PdPtB (palladium platinum boride) (space group Fdd2) was studied in TM (remark: doubtful: it includes the strain energy of another functional's geometry), where its total energy with respect to the Pmn21-ordered phase equals -9.547 meV per atom.